Calculated properties

| Crystal | Space group | Theory | Result |
|---|---|---|---|
| Al3Mg | P63/mmc | CHGNet 0.3.0 (machine-learned potential) | cell volume (8 atoms) 142.4 Å³ |
| Cu5U | F-43m | LDA+SOC | unit cell volume 320.0 Å³; number of atoms in the cell 24; volume per atom 13.34 Å³ |
| BeCu4Sm | P-6m2 | r2SCAN | volume of the conventional unit cell (6 atoms) 85.98 Å³ |
| OPb2SnSr | P4/mmm | HSE06 | unit-cell volume (Z = 1) 128.0 Å³ |
| HgCoNpO6 | P-31c | r2SCAN+U | conventional cell volume (Z = 2) 229.3 Å³ |
| NiPtAgCuGa4 | Pmm2 | SOGGA | volume of the unit cell 113.2 Å³; number of atoms in the cell 8; volume per atom 14.15 Å³ |
| ordered Ta1.5Nb0.5O5 | Amm2 | CHGNet 0.3.0 (machine-learned potential) | unit cell volume 504.2 Å³; number of atoms in the cell 28 |
| 1T-SnSe2 | P-3m1 | PBEsol+D3 | unit cell volume (Z = 1) 73.80 Å³; volume per atom 24.60 Å³ |
| tantalum diarsenide | C2/m | PET-OMat-S (machine-learned potential) | unit cell volume (Z = 4) 220.5 Å³ |
| Ag3S6Sr2U | C2/m | r2SCAN | unit-cell volume (24 atoms) 566.2 Å³ |
| GaLa2Si2 | P4/mbm | r2SCAN | volume of the conventional unit cell 244.9 Å³; number of atoms in the cell 10; volume per atom 24.49 Å³ |
| NiAs-type PtSn | - | optB88-vdW | unit cell volume (4 atoms) 85.99 Å³ |
| L12 TiPd3 | Pm-3m | r2SCAN | unit cell volume 59.00 Å³; number of atoms in the cell 4 |
| AgIrI4 | C2/m | r2SCAN+rVV10 | cell volume 370.8 Å³; number of atoms in the cell 12 |
| La3PuS4 | C2/m | r2SCAN | unit cell volume 397.4 Å³; number of formula units Z 2 |
| LiO3Pa | Pnma | r2SCAN | volume of the unit cell (20 atoms) 218.8 Å³; volume per atom 10.94 Å³ |
| bismuth(III) bromide | R-3c | r2SCAN | unit-cell volume (hexagonal axes, 24 atoms) 829.4 Å³ |
| Lu2Si4TaW2 | P21/c | PBE | cell volume (18 atoms) 299.7 Å³; volume per atom 16.65 Å³ |
| AlAu6Pd | I4/mmm | PET-OMat-S (machine-learned potential) | unit cell volume (16 atoms) 274.5 Å³; volume per atom 17.16 Å³ |
| KMo4S8 | P-6m2 | r2SCAN | cell volume (13 atoms) 300.9 Å³ |
| MgO2Zn | P3m1 | PBE | unit cell volume 49.11 Å³; number of formula units Z 1; volume per atom 12.28 Å³ |
| GeIn | I-4m2 | PBEsol | unit cell volume 88.47 Å³; number of atoms in the cell 4 |
| L21 Ru2SnZr | - | r2SCAN | conventional cell volume (Z = 4) 266.4 Å³ |
| Mo2NiPt | Pmmm | LDA | volume of the conventional unit cell 54.66 Å³; number of atoms in the cell 4; volume per atom 13.66 Å³ |